First-principles data

[r2SCAN meta-GGA] LiNdPb6 in P4/mmm: unit cell volume (Z = 1) = 229.6 Å³